Q: What does PBEsol+DMFT give for tetragonal Fe₆Mn₃PdNi₂ [P4/mmm]?
A: The electronic heat capacity coefficient γ is 144.5 mJ/(mol K²).

Q: What does PBEsol+DMFT give for hexagonal Mo₂GaC [P-6m2]?
A: The electronic heat capacity coefficient γ is 5.512 mJ/(mol K²).

Task: estimate the r2SCAN result for rhombohedral LiYSeS [R3m].
Answer: vibrational entropy (50 K) 11.2 J/(mol K), vibrational entropy (100 K) 41.2 J/(mol K), vibrational entropy (200 K) 94.0 J/(mol K), vibrational entropy (298 K) 130.0 J/(mol K), vibrational entropy (600 K) 197.6 J/(mol K) and vibrational entropy (1000 K) 248.0 J/(mol K)

Q: What does r2SCAN give for trigonal MgZn₇O₈ [P3m1]?
A: The vibrational entropy (50 K) is 26 J/(mol K), the vibrational entropy (100 K) is 91 J/(mol K), the vibrational entropy (200 K) is 224 J/(mol K), the vibrational entropy (298 K) is 338 J/(mol K), the vibrational entropy (600 K) is 582 J/(mol K) and the vibrational entropy (1000 K) is 778 J/(mol K).

Q: What does r2SCAN give for rhombohedral CuAu₄Zn₂Sn [R-3m]?
A: The energy above hull is 75 meV/atom, the cohesive energy is 3.07 eV/atom, the states at Fermi level is 0.29 per eV per atom, the unenhanced Sommerfeld coefficient is 5.44 mJ/(mol K²), the density is 13.22 g/cm³ and the formation energy with spin-orbit coupling is -0.095 eV/atom.

Task: estimate the r²SCAN+rVV10 result for monoclinic Ba₂ZnInN [P2₁/m].
Answer: energy above hull 87 meV/atom, cohesive energy 3.23 eV/atom, states at Fermi level 0.48 per eV per atom, unenhanced Sommerfeld coefficient 5.60 mJ/(mol K²) and density 5.37 g/cm³

Q: What does r2SCAN give for YbPdAl [Pnma]?
A: The energy above hull is 0.0 meV/atom, the cohesive energy is 4.09 eV/atom, the states at Fermi level is 0.91 per eV per atom, the unenhanced Sommerfeld coefficient is 6.42 mJ/(mol K²), the density is 8.65 g/cm³ and the formation energy with spin-orbit coupling is -0.872 eV/atom.

Task: estimate the r2SCAN result for tetragonal Ba₂Au₄AlSn₃ [P-4m2].
Answer: energy above hull 33 meV/atom, cohesive energy 3.75 eV/atom, states at Fermi level 0.41 per eV per atom, unenhanced Sommerfeld coefficient 9.7 mJ/(mol K²), density 9.47 g/cm³ and formation energy with spin-orbit coupling -0.650 eV/atom

Q: What does r2SCAN give for YAgGa3 [I4mm]?
A: The energy above hull is 42 meV/atom, the cohesive energy is 3.54 eV/atom, the states at Fermi level is 0.15 per eV per atom, the unenhanced Sommerfeld coefficient is 1.80 mJ/(mol K²) and the density is 7.03 g/cm³.

Task: estimate the r2SCAN result for monoclinic Sr₂Ir₂Ga₃ [C2/m].
Answer: energy above hull 24 meV/atom, cohesive energy 4.37 eV/atom, states at Fermi level 0.42 per eV per atom, unenhanced Sommerfeld coefficient 6.93 mJ/(mol K²), density 8.53 g/cm³ and formation energy with spin-orbit coupling -0.593 eV/atom

Task: estimate the r2SCAN result for tetragonal MoFeNi₂ [I4/mmm].
Answer: energy above hull 149 meV/atom, cohesive energy 4.84 eV/atom, states at Fermi level 0.69 per eV per atom, unenhanced Sommerfeld coefficient 6.52 mJ/(mol K²) and density 9.34 g/cm³

Q: What does r2SCAN give for monoclinic Y₂Sc₂Rh [C2/c]?
A: The energy above hull is 79 meV/atom, the cohesive energy is 4.71 eV/atom, the states at Fermi level is 0.96 per eV per atom, the unenhanced Sommerfeld coefficient is 11.30 mJ/(mol K²) and the density is 4.80 g/cm³.